Computed values

formula; symmetry; system; method; electronic dielectric constant supplied to AMSET
rhombohedral PtZnO3; R-3; -; perturbation theory (r2SCAN); 6.7
monoclinic ZnCu2SiTe2Se2; C2; -; perturbation theory (r2SCAN); 9.8
antifluorite Sr2Si; -; temperature: 900, bands: hse06, carriers: electrons, doping: 19; perturbation theory (r2SCAN); 9.3